First-principles data

PbBVO5 (P31) | PBE+U | volume of the unit cell (24 atoms) 329.5 Å³
Hf3PtAu2Zn3 (P-62m) | DFT (r2SCAN) | volume of the unit cell (9 atoms) 158.4 Å³